Simulation summary

When Ba₄ZrSnO₈ (barium zirconium tin oxide) in #12 is calculated with LDA, the unit cell volume is 452.4 Å³, the number of formula units Z is 2 and the volume per atom is 16.16 Å³.
When La2Cu in I4/mcm is calculated with MS0, the unit cell volume (12 atoms) is 335.2 Å³.